Computed values

Formula	Space group	Case	Theory	Remark	Result	experiment
TiNiPdPt	I-4m2	-	r²SCAN	-	main component Vzz of the EFG tensor at Ti -0.62 ×10²¹ V/m²; electric field gradient asymmetry η at the titanium nucleus 0.00; Ti quadrupolar coupling magnitude 3.72 MHz; highest zero-field quadrupole resonance frequency of the Ti nuclei 0.797 MHz; electric field gradient asymmetry η at the nickel nucleus 0.00	-
InNb4Te4Se4	R3m, no. 160	-	r2SCAN+rVV10	-	bulk modulus 57 GPa	-
cubic Sc2O3	Ia-3	vacancy of Sc next to interstitial H	HSE	the host may rearrange around v_Sc–H_i(+2); the host may rearrange around v_Sc(+2); a lower state of v_Sc(+2) may be missing	pairing energy for Fermi level at the host's own trapped hole's level (isolated defects minus complex) 0.38 eV	-
rhombohedral YOF	R-3m	interstitial Ru, in the growth that favours it most	r2SCAN with HSE06 band edges	-	defect formation energy ΔHD,q (q = +4, EF = EV) -4.01 eV; defect formation energy ΔHD,q (q = +3, EF = EV) -3.69 eV; defect formation energy ΔHD,q (q = +2, EF = EV) -1.67 eV; defect formation energy ΔHD,q (q = +1, EF = EV) 2.29 eV; defect formation energy ΔHD,q (q = 0, EF = EV) 6.88 eV; defect formation energy ΔHD,q (q = -1, EF = EV) 12.78 eV	-
Sr3ZnTe4	P-421c	-	HSE	-	atomic volume 33.2 A^3/atom	-
CeRuSn	C2/m, no. 12	-	r²SCAN	metallic, and in good metals electrons carry most of the heat	B/G ratio 2.03; longitudinal sound velocity 4.07 km s⁻¹; sound velocity vT (shear mode) 2.22 km s⁻¹; average acoustic velocity 2.48 km s⁻¹; θ_Debye 260 K; glass limit of κ_lat 0.59 W/(m·K)	-
Sc2Ni2Rh4B	I4/mmm, no. 139	-	r²SCAN	-	mean Bader atomic volume of scandium 9.6 Å^3; mean Bader atomic volume of nickel 12.6 Å^3; mean Bader atomic volume of rhodium 17.3 Å^3; mean Bader atomic volume of boron 6.3 Å^3	-
B4 magnesium selenide	-	-	r2SCAN+rVV10	-	calculated minimum direct band gap 3.33 eV	MgSe (zinc blende, F-43m): band gap = 4.05 eV (300 K)